Formula	Symmetry	System	Theory	Result
Y$_{3}$RhSi$_{3}$	C2/m, monoclinic	-	r2SCAN	states at the Fermi level 0.52 per eV per atom
Li$_{2}$CeFeH$_{8}$	P2/m, monoclinic	-	HSE06	calculated band gap 1.53 eV
Zn$_{3}$Fe$_{2}$Al$_{4}$O$_{12}$	C2/m, monoclinic	-	r²SCAN+U	electrons per atom (filled shells, Zn 3d) 9.9; band centre from the valence band top (filled shells, Zn 3d) -4.52 eV; electrons per atom (filled shells, Fe 3d) 5.6; band centre from the valence band top (filled shells, Fe 3d) -5.80 eV; electrons per atom (filled shells, Al 3p) 0.6; band centre from the valence band top (filled shells, Al 3p) -4.37 eV
In$_{3}$Ga$_{4}$PAs$_{6}$	Cm, monoclinic	-	HSE06	calculated band gap 0.92 eV
ScSn$_{2}$TaO$_{6}$	P4/mmm, tetragonal	-	r2SCAN	mean electron effective mass 0.26 electron masses
Ba5Re3O15Cl	P63cm	interstitial Cl	r²SCAN with HSE06 band edges	transition level above valence band (+1/0) 1.45 eV; transition level below conduction band (+1/0) 2.65 eV; transition level above valence band (0/-1) 1.94 eV; transition level below conduction band (0/-1) 2.16 eV
TaAu$_{5}$	C2/m, monoclinic	(100) slab, film 17.9 angstroms in thickness	vdW-DF3-opt1	work function 4.78 eV
Tl$_{2}$AuSbBr$_{6}$	P1, triclinic	-	r²SCAN+rVV10	energy above hull 50 meV/atom; cohesive energy 2.67 eV/atom; density 6.10 g/cm³; formation energy with spin-orbit coupling -0.602 eV/atom